Computed values

- cubic thallium vanadium sulfide (Tl3VS4) (I-43m): r²SCAN+rVV10 and r²SCAN vibrational frequency with the highest IR intensity 472 1/cm, integrated IR intensity (strongest peak) 1173 km/mol, total integrated IR intensity 2192 km/mol, max. polar LO freq. 486 1/cm
- C13H15IO4 (P1): r²SCAN+rVV10 shifted to the HSE06 gap n (λ = 589 nm, E at 46° to b) 1.69, 589 nm refractive index along an indicatrix axis inclined at 3° to a 1.75, n at 589 nm along the indicatrix axis 44° from the crystallographic c axis 1.83
- La2Y3ScTe6 (C2/m): r²SCAN+rVV10 La 5d partial density of states at the Fermi level per eV per La atom 0.89, La 4f partial density of states at the Fermi level per eV per La atom 0.24, Y 4d partial density of states at the Fermi level per eV per Y atom 0.89, Sc 3d partial density of states at the Fermi level per eV per Sc atom 1.75, Te 5s partial density of states at the Fermi level per eV per Te atom 0.008, Te 5p partial density of states at the Fermi level per eV per Te atom 0.077
- Ti4Co2Ni3 (C2/m): DFT (r2SCAN) single-crystal elastic constant C11 242 GPa, single-crystal elastic constant C12 123 GPa, single-crystal elastic constant C13 120 GPa, single-crystal elastic constant C22 194 GPa, single-crystal elastic constant C23 138 GPa, single-crystal elastic constant C33 255 GPa
- orthorhombic zirconium manganese phosphide (ZrMnP) (Pnma), (100) surface, terminated by Zr over Mn: DFT (r2SCAN) outward relaxation of surface Zr atoms relative to the slab center -0.12 Å
- triclinic copper titanium fluoride (CuTiF6) (P-1): DFT (r2SCAN) single-crystal elastic constant C45 -3.7 GPa, single-crystal elastic constant C46 3.9 GPa, single-crystal elastic constant C56 14.8 GPa
- tetragonal intermetallic Zr2CuZn (P4/mmm): DFT (r2SCAN) Zr 4d partial density of states at the Fermi level per eV per Zr atom 1.58, Cu 3d partial density of states at the Fermi level per eV per Cu atom 0.29, Zn 3d partial density of states at the Fermi level per eV per Zn atom 0.012
- cubic intermetallic Y4AgAl12 (Im-3m): DFT (r2SCAN) K0 82 GPa